Computed values

| crystal | symmetry | system | functional | remark | result |
|---|---|---|---|---|---|
| In1 La2 Mg1 N1 | P4/mmm | - | DFT-r2SCAN | - | absorption of a small sphere in water (400 to 700 nm) 19 μm²/μm³; absorption of a small sphere in water (700 to 1350 nm) 6.0 μm²/μm³ |
| TiO₂(112) [I4₁/amd] on a Bi₄Ge₃O₁₂(100) substrate | - | - | r2SCAN+rVV10 | - | work of separation 1.00 J/m²; shortest distance across 1.78 Å; interface dipole 0.60 eV |
| Au1 Sr3 | P4/mmm | - | DFT-r2SCAN | - | electrons per atom (filled shells, Au 5d) 9.9; band centre from the Fermi level (filled shells, Au 5d) -4.56 eV |
| Mg2 Pt1 Sr1 | Cmcm | - | DFT-r2SCAN | - | elastic constant (C44) 20.7 GPa; elastic constant (C55) 27.3 GPa; elastic constant (C66) 27.6 GPa |
| Al2 Ga1 N3 | Cc | excess electron self-trapped as a small polaron | DFT-r2SCAN | no self-trapped carrier was found | trapping energy 0.00 eV |
| Ni4GeSi3 | P21/m | - | DFT-r2SCAN | - | shear modulus 84 GPa; Young's modulus 218 GPa |
| Cr1 Ni1 Pd4 | C2/m | - | r2SCAN+SOC | - | spin magnetisation 0.18 T |
| InAl3N4 | Cm | at 600 K | DFT-r2SCAN | - | median free path (heat carriers) 97 nm; median speed (heat carriers) 4.0 km/s; median lifetime (heat carriers) 27 ps |